Q: What does r²SCAN give for HgMgTe2 (I-42d)?
A: The volume of the unit cell is 553.3 Å³ and the number of formula units Z is 4.

Task: estimate the HSE06+D3 result for AuAlSnTe4 (P2/m).
Answer: volume of the unit cell (Z = 1) 187.8 Å³

Q: What does MACE-MPA-0 (machine-learned potential) give for PdPt3Se3Te (Pm)?
A: The volume of the unit cell is 187.3 Å³ and the number of formula units Z is 1.

Q: What does SevenNet-0 (machine-learned potential) give for FH3K4 (I4/mmm)?
A: The volume of the unit cell is 344.7 Å³, the number of formula units Z is 2 and the volume per atom is 21.54 Å³.

Q: What does PET-OMAD-S (machine-learned potential) give for Al4AsGa2P5 (P3m1)?
A: The volume of the unit cell (Z = 1) is 248.9 Å³.

Task: estimate the HSE result for LaMo5 (P4/mmm).
Answer: volume of the unit cell 107.4 Å³ and number of formula units Z 1

Q: What does GGA-PBEsol give for AgAs (P63/mmc)?
A: The volume of the unit cell (Z = 2) is 77.55 Å³.

Task: estimate the r²SCAN result for Ba3Sr (P4/mmm).
Answer: volume of the unit cell 259.8 Å³ and number of formula units Z 1